Simulation summary

With r2SCAN+rVV10, we obtain for triclinic FeSi$_{3}$P$_{5}$ (space group P1) a unit-cell volume of 1130 Å³ and a number of formula units Z of 8.

With r2SCAN meta-GGA, we obtain for tetragonal Sm$_{2}$Au$_{9}$In$_{3}$ (space group P$\bar{4}$m2) a unit-cell volume of 283.5 Å³ and a number of formula units Z of 1.

With PET-MAD-S 1.6+D3(BJ) (machine-learned potential), we obtain for SiSSe (space group P3m1) a unit-cell volume of 58.74 Å³ and a number of atoms in the cell of 3.

With GGA-PBEsol, we obtain for Zr2MnIr2ZnAl2 (space group Fmm2) a unit-cell volume of 971.4 Å³, a number of atoms in the cell of 64 and a volume per atom of 15.18 Å³.